First-principles data

compound; space group; method; remark; result
magnesium oxide; Pa-3; r2SCAN; -; M_tot per f.u. 0.00 μB
Ge4Se3S; P-1; r²SCAN+rVV10; -; M_tot per f.u. 0.00 μB
Sm2ZnAl; Cmmm; N12; another spin order may be lower; M_tot per f.u. 11.71 μB
NbNF; P4/mmm; r2SCAN; -; net moment 0.00 μB/formula unit
Tl8Si3Te3Se7; P1; HSE06+D3; -; total spin moment per formula unit 0.00 μB
BaCaFeSe3; Cmcm; r²SCAN+rVV10; -; M_tot per f.u. 0.00 μB
Zr3Ti2Al4; C2/m; r2SCAN; -; total magnetic moment 0.00 μB per formula unit
UPt3Ge; P4mm; r2SCAN; -; magnetic moment 0.00 μB per formula unit
Sr2(O2)F2; C2/m; r²SCAN+rVV10; -; total spin moment 0.00 μB/formula unit
P2OSI6; P1; optB86b-vdW; -; total magnetic moment 0.00 μB/formula unit
Ra2FePdO6; R3m; r²SCAN+U; the magnetic order is undecided; total spin moment 4.0 μB per formula unit
Mg4SnO5; Cmcm; r²SCAN+rVV10; -; magnetic moment per formula unit 0.00 μB
Gd3Al5O12; Ia-3d; r2SCAN; the magnetic order is undecided; net moment per formula unit 0.00 μB
ReMoSSe3; P3m1; LDA; -; total magnetic moment per formula unit 0.00 μB
Pd13Ni2; P-1; PBEsol; -; magnetic moment 6.1 μB/formula unit
Sr5Bi3O12; P-1; r2SCAN; -; M_tot per f.u. 0.00 μB
NaInSi2O6 pyroxene; -; HSE06; -; total spin moment per formula unit 0.00 μB
Ti5Pb4; I4/mmm; PBEsol; another spin order may be lower; total spin moment 0.69 μB/formula unit
RuPo2; Pnnm; r²SCAN+rVV10; -; magnetic moment 0.00 μB per formula unit
Ga8SnSi7O28; P1; r2SCAN; -; total spin moment 0.00 μB per formula unit
KNa3CaFe3(PO4)4; Pm; r2SCAN; -; total magnetic moment 4.00 μB per formula unit
Ni2Pd2Bi3Sb; P-6m2; r2SCAN; -; net magnetic moment 0.00 μB/formula unit
CaNi2F6; P-31m; r²SCAN+U; -; total spin moment per formula unit 4.00 μB
Zr2FePd; P4/mmm; PBEsol; other calculations of this phase find no net moment; magnetic moment per formula unit 0.71 μB
SrCaSi2P4; I-4; r²SCAN+rVV10; -; magnetic moment 0.00 μB per formula unit
TiMn4BeGa2; I4_1/amd; r2SCAN; -; total magnetic moment per formula unit 11.09 μB
CuZnW2O8; P1; r2SCAN; -; total spin moment 0.00 μB per formula unit
La3Mg3Ru2; C2/m; r2SCAN; -; magnetic moment per formula unit 0.00 μB
Mg3HfMn2N6; C2/m; HSE06; not the ground state; total spin moment 6.0 μB per formula unit
NbCo3S4; P-43m; r2SCAN; not the ground state; total spin moment 6.0 μB/formula unit
uranium tetraaluminide; Imma; r2SCAN; -; total magnetic moment 0.00 μB/formula unit
Hf4Ti2RhIr5Bi2Sb4; P-4m2; r2SCAN; -; net moment 0.00 μB/formula unit